Computed values

monoclinic BiSb₂O₆ (C2/c) / r2SCAN / cell volume (72 atoms) 939.6 Å³
monoclinic Sn₅GeSi₄ (Cm) / r2SCAN / cell volume 546.2 Å³ / number of formula units Z 2 / volume per atom 27.31 Å³
Mn3Fe3(PO4)4 (P21) / r2SCAN / cell volume (Z = 2) 612.0 Å³
rhombohedral Zr₂PS₂ (R3̄m) / BEEF-vdW / cell volume (hexagonal axes, Z = 3) 331.6 Å³